Calculated properties

formula & space group & functional & unit cell volume (32 atoms) [Å³] & volume per atom [Å³] \\
\hline
AgVNO5 & Cmmm & r²SCAN+U+rVV10 & 488.3 & 15.26 \\